Q: What does GFN1-xTB (tight binding) give for CaTi$_{2}$S$_{4}$ (C2/m) (remark: doubtful: it relaxed to a cell whose proportions differ from the given one's by over 8%)?
A: The unit-cell volume is 227.7 Å³, the number of atoms in the cell is 14 and the volume per atom is 16.27 Å³.

Q: What does MACE-MPA-0+D3(BJ) (machine-learned potential) give for rhombohedral Al2GaInS6 (R3)?
A: The unit cell volume (hexagonal axes) is 555.0 Å³, the number of formula units Z is 3 and the volume per atom is 18.50 Å³.

Task: estimate the PBE0 result for PbHg$_{3}$Te$_{4}$ (I-42m).
Answer: cell volume V (Z = 2) 614.4 Å³

Task: estimate the r2SCAN meta-GGA result for Ag$_{3}$AuO$_{2}$ (R-3m).
Answer: unit cell volume (hexagonal axes, 18 atoms) 319.7 Å³ and volume per atom 17.76 Å³

Q: What does SOGGA give for rutile GeO$_{2}$ (P4$_{2}$/mnm)?
A: The cell volume V is 56.21 Å³, the number of formula units Z is 2 and the volume per atom is 9.368 Å³.

Task: estimate the r2SCAN meta-GGA result for Al$_{3}$PSb$_{2}$ (Cm).
Answer: volume of the conventional unit cell (Z = 4) 627.9 Å³ and volume per atom 26.16 Å³

Q: What does r2SCAN meta-GGA give for LiYS$_{2}$ (R-3m)?
A: The conventional cell volume (hexagonal axes, 12 atoms) is 245.0 Å³.

Q: What does r2SCAN meta-GGA give for BiMgGa$_{2}$O$_{6}$ (C2/c)?
A: The unit-cell volume is 500.0 Å³, the number of formula units Z is 4 and the volume per atom is 12.50 Å³.

Q: What does r2SCAN meta-GGA give for In$_{2}$Ga$_{3}$As$_{3}$N$_{2}$ (C2)?
A: The volume of the unit cell is 385.5 Å³ and the number of atoms in the cell is 20.

Q: What does HSE06 hybrid DFT give for CaAuSb (P63mc)?
A: The cell volume is 150.9 Å³, the number of atoms in the cell is 6 and the volume per atom is 25.15 Å³.

Q: What does r2SCAN meta-GGA give for minrecordite (CaZn(CO$_{3}$)$_{2}$)?
A: The unit cell volume (hexagonal axes) is 321.0 Å³ and the number of formula units Z is 3.

Task: estimate the r2SCAN meta-GGA result for Cs$_{16}$TeF$_{15}$ (Fm-3m).
Answer: unit cell volume 3389 Å³ and number of atoms in the cell 128

Task: estimate the GFN1-xTB (tight binding) result for Al$_{7}$PAs$_{6}$ (R3m).
Answer: unit cell volume (hexagonal axes) 907.8 Å³ and number of atoms in the cell 42

Task: estimate the MACE-MPA-0 (machine-learned potential) result for Heusler MnCo2Ga (Fm-3m).
Answer: conventional cell volume (16 atoms) 189.4 Å³

Q: What does BLYP give for Mg$_{5}$S$_{2}$Te$_{3}$ (I-4m2)?
A: The unit cell volume is 607.3 Å³ and the number of formula units Z is 2.

Task: estimate the MACE-MPA-0 (machine-learned potential) result for Ti$_{2}$Ga (P6$_{3}$/mmc).
Answer: unit-cell volume (6 atoms) 97.51 Å³